Crystal, Space group, Method, Result
Li3Pa2PuSe6, No. 12, r²SCAN, electron density of states mass 4.8 m_e; effective density of conduction states at 300 K 2.6e+20 per cm³; distance to the next conduction band of its spin 0.00 eV; hole mass 3.2 m_e; hole density of states mass 6.1 m_e; effective density of valence states at 300 K 3.8e+20 per cm³
Fr2YAgI6, No. 225, r2SCAN+rVV10, electron density of states mass 0.97 m_e; effective density of conduction states at 300 K 2.4e+19 per cm³; distance to the next conduction band 0.18 eV; hole mass 0.68 m_e; hole density of states mass 5.5 m_e; effective density of valence states at 300 K 3.3e+20 per cm³
Ti2Pd2GaBi, No. 122, r²SCAN, electron density of states mass 1.1 m_e; effective density of conduction states at 300 K 2.9e+19 per cm³; distance to the next conduction band 0.00 eV; hole mass 1.4 m_e; hole density of states mass 4.0 m_e; effective density of valence states at 300 K 2e+20 per cm³
FeTeS, No. 31, r²SCAN, electron density of states mass 2.3 m_e; effective density of conduction states at 300 K 8.8e+19 per cm³; distance to the next conduction band 0.00 eV; hole mass 0.85 m_e; hole density of states mass 1.2 m_e; effective density of valence states at 300 K 3.4e+19 per cm³
C12H30Cl3CoN6, R-3, r2SCAN+rVV10, electron density of states mass 24 m_e; effective density of conduction states at 300 K 2.9e+21 per cm³; distance to the next conduction band 0.00 eV; hole density of states mass 31 m_e; effective density of valence states at 300 K 4.4e+21 per cm³; distance to the next valence band 0.00 eV
YInF6, No. 225, r²SCAN, electron density of states mass 0.67 m_e; effective density of conduction states at 300 K 1.4e+19 per cm³; distance to the next conduction band 2.54 eV; hole mass 4.7 m_e; hole density of states mass 19 m_e; effective density of valence states at 300 K 2.1e+21 per cm³
Ba2ZnPN, P21/m, r2SCAN+rVV10, electron density of states mass 2.3 m_e; effective density of conduction states at 300 K 8.8e+19 per cm³; distance to the next conduction band 0.00 eV; hole mass 0.40 m_e; hole density of states mass 1.4 m_e; effective density of valence states at 300 K 4.1e+19 per cm³
Ta2Ru3Sn2, No. 160, r²SCAN, electron density of states mass 0.74 m_e; effective density of conduction states at 300 K 1.6e+19 per cm³; distance to the next conduction band 0.57 eV; hole mass 0.68 m_e; hole density of states mass 1.2 m_e; effective density of valence states at 300 K 3.5e+19 per cm³